Formula & Symmetry & Theory & Result \\
\hline
Tl$_{3}$Np$_{2}$TiS$_{6}$ & C2/m & r2SCAN & effective density of valence states at 300 K 5.9e+19 per cm³; distance to the next valence band of its spin 0.03 eV; distance to the valence top of the other spin 1.17 eV \\
ZrTaMn$_{2}$Ir$_{2}$Al$_{2}$ & P-4m2 & r2SCAN & field gradient Vzz (Zr) -0.27 ×10²¹ V/m²; field gradient's asymmetry (Zr) 0.00; quadrupole coupling size (Zr) 1.14 MHz; highest NQR line (Zr) 0.342 MHz; field gradient Vzz (Ta) 2.76 ×10²¹ V/m²; field gradient's asymmetry (Ta) 0.00 \\